Mo₂La₂O₉ (space group P1, #1) by r²SCAN -> effective mass of electrons 5.70 m_0
GaHf₄O₈ (space group F4̄3m, #216) by GGA-PBEsol -> electronic density of states near the Fermi level (within about 0.4 eV) 0.227 states/eV per atom
BeS (space group P42/mnm) by HSE06 -> density 2.278 g/cm3, mean nearest-neighbour distance 2.082 angstrom, lattice constant a 5.894 angstrom, c-axis lattice parameter 3.448 angstrom, average nearest-neighbor distance around S (CN = 4) 2.104 angstrom [experimental value: BeS (ZnS type, F-43m): density 2.36 g/cm³]
Rh₃YSi₂ (space group P6/mmm, #191), holes in the valence band by HSE06+SOC -> Seebeck coefficient S at T = 900 K and doping concentration 1e+18 cm⁻³ -6 μV K⁻¹, Seebeck coefficient S at T = 900 K and doping concentration 1e+19 cm⁻³ -6 μV K⁻¹, Seebeck coefficient S at T = 900 K and doping concentration 1e+20 cm⁻³ -6 μV K⁻¹, Seebeck coefficient S at T = 900 K and doping concentration 1e+21 cm⁻³ -4 μV K⁻¹
CaS₃ (space group Aea2, #41) by GGA-PBEsol -> enthalpy of formation -1.04 eV/atom
AlW₂NbC₂ (space group P6₃/mmc, #194) by PBEsol+DMFT -> largest screened d-shell local moment in the paramagnetic phase 0.000 μ_B, instantaneous d-shell moment (maximum over sites) 1.637 μ_B, quasiparticle mass enhancement 1.009
ScCdIO₆ (space group P3̄1c, #163) by r²SCAN -> energy above the ground-state hull 0.0 meV atom⁻¹, cohesion energy 4.15 eV/atom, density 5.50 g/cm3, formation energy with SOC -1.539 eV/atom
Ti₃ZrPb₄O₁₂ (space group I4mm, #107), Hᵢ by HSE06 -> donor level (+/0) above E_v 2.96 eV, donor level (+/0) below E_c 0.37 eV, acceptor level (0/-) above E_v 3.11 eV, acceptor level (0/-) below E_c 0.22 eV
Nowotny chimney-ladder Tc₄Si₇ by r²SCAN -> electron effective mass in the ab plane 1.4 m_0, electron effective mass along [001] 2.3 m_0
AgNO₃ (space group R3m, #160) by r²SCAN -> max. electronic part of the linear EO coefficient r 2.91 pm/V
YbThP₂O₈ (space group C2, #5) by r²SCAN -> mean Bader atomic volume of ytterbium 14.7 Å^3, mean Bader atomic volume of thorium 17.6 Å^3, mean Bader atomic volume of phosphorus 2.8 Å^3, mean Bader atomic volume of oxygen 14.8 Å^3
NiAg3Au12 (space group P4/mmm) by r²SCAN -> net spin moment 0.00 μB/atom